Calculated properties

formula, symmetry, case, theory, remark, result
CaY₅Pd₆, "Immm, orthorhombic", -, DFT-r2SCAN, -, energy width ΔE of the hyperbolic window 0.00 eV; average interband ε₂ between 800 and 2500 nm 11
CaPdNpSe3, P21/m, -, DFT-r2SCAN, -, shortest Pd–Se distance 2.51 Å; shortest Np–Se distance 2.80 Å; shortest Ca–Se distance 3.01 Å
C₂₀H₂₀CoN₂O₈, "P1̄, triclinic", -, r²SCAN+rVV10, -, maximum spin moment within an atomic sphere 2.61 μ_B
Hf₂PdH₂, "I4/mmm, tetragonal", "neutral Hf vacancy (V_{Hf}), relative to the pure elements, supercell of 25 atoms", PET-MAD-S 1.6 (machine-learned potential), -, energy of formation 1.92 eV
Au₆GaSb₂, "C2/m, monoclinic", -, DFT-r2SCAN, -, Au 5d PDOS at EF (states/eV/Au atom) 0.10; Ga 4s PDOS at EF (states/eV/Ga atom) 0.16; Ga 4p PDOS at EF (states/eV/Ga atom) 0.35; Sb 5s PDOS at EF (states/eV/Sb atom) 0.047; Sb 5p PDOS at EF (states/eV/Sb atom) 0.56
Pt₂In₃, "P3̄m1, trigonal", "(101̄0) surface, terminated by a half-occupied layer of In, with PtIn beneath", DFT-r2SCAN, -, surface energy σ 1.02 J m-2
wurtzite AlSb, P63mc, "temperature: 300, bands: hse06, carriers: holes, doping: 19", strained cells' stresses (r²SCAN), -, longitudinal elastic modulus (AMSET input) 98 GPa
Sc₄HfTiIn₆, "I4/mmm, tetragonal", -, DFT-HSE06, doubtful, ΔHf -0.44 eV atom⁻¹
Rh3PtH, Pm-3m, -, DFT-r2SCAN, the magnetic order is undecided, net magnetic moment μ 0.00 μ_B/atom
V₂CP₂, "C2/m, monoclinic", -, PBEsol+DMFT, -, maximum long-time d-shell magnetic moment in the paramagnetic phase 0.088 μ_B; largest equal-time local magnetic moment of any d shell 1.768 μ_B; quasiparticle mass enhancement 1/Z 1.144
CaAu, "Cmcm, orthorhombic", -, DFT-r2SCAN, -, intrinsic resistivity at 300 K 15.0 μΩ cm
V₅Ga₂C₃, "R3̄m, rhombohedral", (011̄8) surface, DFT-r2SCAN, -, surface energy σ 2.31 J m-2
LaSc2Cu, P4/mmm, -, DFT-r2SCAN, -, volume-normalised absorption cross-section of a small spherical particle in water over 400–700 nm 23 μm²/μm³; volume-normalised absorption cross-section of a small spherical particle in water over 700–1350 nm 4.8 μm²/μm³
ScPd8, I4/mmm, -, r²SCAN+rVV10, -, net magnetic moment μ 0.00 μ_B/atom
SbOF₃, "P1̄, triclinic", -, r²SCAN+rVV10, -, occupation n_5s per Sb atom 0.6; centroid of the occupied Sb 5s PDOS (E_VBM = 0) -7.79 eV; occupation n_5p per Sb atom 0.9; centroid of the occupied Sb 5p PDOS (E_VBM = 0) -4.35 eV; occupation n_2p per O atom 5.0; centroid of the occupied O 2p PDOS (E_VBM = 0) -1.45 eV
O₀.₆₆₆₇Sn₀.₃₃₃₃ glass, -, -, r²SCAN+rVV10, a learned potential made the glass, ρ 6.65 g/cc
NdPtSb, F-43m, -, DFT-r2SCAN, -, theoretical density 10.04 g/cc; energy above the convex hull of competing phases -115 meV atom⁻¹
CaLaIr₄As₄, "P4/mmm, tetragonal", -, LAK, -, ΔHf -0.70 eV atom⁻¹
Be_Ga at the interface of Al(001) with As-terminated GaAs(001), -, 1.56·10¹⁴ at./cm², DFT-r2SCAN, the Fermi level reaches a band edge; an idealized interface; this method failed its lab check on Si and Ge, n-type Schottky barrier height 0.92 eV; barrier height for hole injection from the contact 0.04 eV
Tm2Sn2O7, Fd-3m, -, AMSET (on r²SCAN's bands), -, photodiode electron mobility μn 62.1 cm²/Vs; photodiode hole mobility μh 5.3 cm²/Vs
Ba2GeO3, P21/c, -, r²SCAN+rVV10, -, ΔHf -2.59 eV atom⁻¹
MgCdZn2Te4, Amm2, -, DFT-PBEsol, -, lowest zone-center optical phonon frequency (negative if imaginary) 11.09 cm⁻¹
CdHgZn₂Te₄, "Pm, monoclinic", +2.4% biaxial strain parallel to (001), DFT-HSE06, -, average electron effective mass 0.08 mₑ
Er₄Rh₇Sb₆, "Im3̄m, cubic", -, DFT-r2SCAN, -, unscreened plasma frequency 2.6 eV; root mean square electron velocity on the Fermi surface 0.34 ×10⁶ m/s; sum of the spin-up and spin-down DOS at the Fermi energy 0.46 per eV per atom; λep 0.46; transport EPC parameter 0.48; energy below which phonons contribute 50% of the transport coupling constant λtr 12 meV